DFT results

According to r2SCAN, rhombohedral Ba6RhPdAu2 (#146) has a bulk elastic modulus of 23 GPa.
At the r²SCAN+rVV10 level, cubic Y4Te3 (#220) shows a bulk elastic modulus of 74 GPa.
According to r²SCAN+rVV10, rhombohedral Ba3LaBiS6 (#167) has a bulk elastic modulus of 49 GPa.
At the r2SCAN level, hexagonal V4NiGaC2 (#187) shows a bulk elastic modulus of 209 GPa.
At the r2SCAN level, tetragonal ScZr2Zn5 (#139) shows a bulk elastic modulus of 101 GPa.
At the r2SCAN level, hexagonal RbHf2W3N6 (#187) shows a bulk elastic modulus of 246 GPa.
According to PBEsol, monoclinic calcium indate (#11) has a bulk elastic modulus of 101 GPa.
According to r2SCAN, tetragonal Ti3RuPd4 (#123) has a bulk elastic modulus of 190 GPa.
At the r2SCAN level, tetragonal HfNbIr2 (#123) shows a bulk elastic modulus of 247 GPa.
At the r2SCAN level, tetragonal Na3SbS4 (P-421c) shows a bulk elastic modulus of 23 GPa.
At the r2SCAN level, rhombohedral Mn4As6S3 (#160) shows a bulk elastic modulus of 50 GPa.
According to r²SCAN+rVV10, tetragonal La4FeBi2 (#139) has a bulk elastic modulus of 54 GPa.
According to r2SCAN, Ti8C3O3N (R-3m) has a bulk elastic modulus of 222 GPa.
At the r2SCAN level, orthorhombic PdAu5In2 (#55) shows a bulk elastic modulus of 135 GPa.
According to r2SCAN, MgHfIr2 (P4/mmm) has a bulk elastic modulus of 186 GPa.
According to r²SCAN+rVV10, orthorhombic K3Mg3SbAs2 (#67) has a bulk elastic modulus of 29 GPa.
According to r²SCAN+rVV10, orthoferrosilite (ferrous metasilicate) has a bulk elastic modulus of 102 GPa. Experiment gives it a bulk modulus of 100 GPa (orthoferrosilite).
According to r2SCAN, trigonal Ir3Si2 (#164) has a bulk elastic modulus of 264 GPa.
According to r2SCAN, orthorhombic La3Ni2Ge2 (#71) has a bulk elastic modulus of 71 GPa.
At the r²SCAN+U level, orthorhombic V2O3F (#63) shows a bulk elastic modulus of 143 GPa.
According to r2SCAN, cubic TmHfN2 (#227) has a bulk elastic modulus of 237 GPa.
According to r2SCAN, orthorhombic Ta3Ir5 (#65) has a bulk elastic modulus of 310 GPa.
According to r²SCAN+rVV10, trigonal Mg2Al2Se4S (#164) has a bulk elastic modulus of 41 GPa.
At the r2SCAN level, ZrGeSi (Cmcm) shows a bulk elastic modulus of 124 GPa.